{"compound": "Fe4AlB4", "space_group": "Immm, No. 71", "method": "DFT-r2SCAN", "unit-cell volume [Å³]": 155.2, "number of atoms in the cell": 18, "volume per atom [Å³]": 8.620}
{"compound": "PdAg4Zn4", "space_group": "I4/mmm, No. 139", "method": "DFT-PBEsol", "unit-cell volume (Z = 2) [Å³]": 271.7, "volume per atom [Å³]": 15.09}
{"compound": "bcc gold", "method": "DFT-PBEsol", "cell volume (2 atoms) [Å³]": 34.12}
{"compound": "CaMg6Lu", "space_group": "P-6m2", "method": "PBEsol+U", "unit-cell volume (8 atoms) [Å³]": 198.7}
{"compound": "Sm2Ti2O7", "space_group": "Fd-3m", "method": "DFT-r2SCAN", "cell volume (Z = 8) [Å³]": 1071}
{"compound": "HfTiAl6", "space_group": "P4/mmm, No. 123", "method": "MACE-MPA-0 (machine-learned potential)", "cell volume (8 atoms) [Å³]": 129.9}
{"compound": "LiPb", "space_group": "P-6m2, No. 187", "method": "revTPSS", "unit cell volume (Z = 1) [Å³]": 46.59, "volume per atom [Å³]": 23.30}
{"compound": "BaS2O6", "space_group": "R3", "method": "rVV10", "unit cell volume (hexagonal axes, Z = 3) [Å³]": 530.1}